compound  symmetry  functional  result
orthorhombic IrLa3S2  #71  r2SCAN+rVV10  elastic constant (C44) 29.2 GPa; elastic constant (C55) 43.3 GPa; elastic constant (C66) 30.9 GPa
monoclinic PdPt3Y4  #6  r2SCAN  elastic constant (C11) 155 GPa; elastic constant (C12) 102 GPa; elastic constant (C13) 73.3 GPa; elastic constant (C22) 150 GPa; elastic constant (C23) 91.8 GPa; elastic constant (C33) 124 GPa
KCr4O8  I4/m  r2SCAN+U  elastic constant (C16) -14.1 GPa
Sr3Bi2V3O14  P-1  r2SCAN  elastic constant (C24) -7.1 GPa; elastic constant (C25) -0.9 GPa; elastic constant (C26) -4.9 GPa; elastic constant (C34) -3.1 GPa; elastic constant (C35) -4.4 GPa; elastic constant (C36) 5.9 GPa
monoclinic Ca2HfMoO6  #14  r2SCAN+U  elastic constant (C44) 91.8 GPa; elastic constant (C55) 73.1 GPa; elastic constant (C66) 110 GPa; elastic constant (C15) 1.4 GPa; elastic constant (C25) -1.0 GPa; elastic constant (C35) 5.0 GPa
orthorhombic Al10CeFe2  #63  r2SCAN  elastic constant (C11) 205 GPa; elastic constant (C12) 42.0 GPa; elastic constant (C13) 33.7 GPa; elastic constant (C22) 236 GPa; elastic constant (C23) 38.7 GPa; elastic constant (C33) 195 GPa
orthorhombic NiPdPtSc  #47  r2SCAN  elastic constant (C11) 255 GPa; elastic constant (C12) 140 GPa; elastic constant (C13) 148 GPa; elastic constant (C22) 248 GPa; elastic constant (C23) 129 GPa; elastic constant (C33) 258 GPa
orthorhombic LaSnTi2  #63  r2SCAN  elastic constant (C11) 99.6 GPa; elastic constant (C12) 60.0 GPa; elastic constant (C13) 53.3 GPa; elastic constant (C22) 98.1 GPa; elastic constant (C23) 61.9 GPa; elastic constant (C33) 104 GPa
monoclinic La2MoN5Ta  #4  r2SCAN  elastic constant (C55) 68.2 GPa; elastic constant (C66) 42.9 GPa; elastic constant (C35) 11.0 GPa; elastic constant (C46) 5.8 GPa
monoclinic BaSr3Zn2  #12  r2SCAN  elastic constant (C44) 6.2 GPa; elastic constant (C55) 3.1 GPa; elastic constant (C66) 5.9 GPa; elastic constant (C15) 4.4 GPa; elastic constant (C25) 2.6 GPa; elastic constant (C35) 0.8 GPa
triclinic AgCoO4P  #2  r2SCAN+U  elastic constant (C11) 109 GPa; elastic constant (C12) 56.8 GPa; elastic constant (C13) 55.4 GPa; elastic constant (C22) 225 GPa; elastic constant (C23) 101 GPa; elastic constant (C33) 177 GPa
monoclinic BaN10Si7  #7  r2SCAN  elastic constant (C46) -15.6 GPa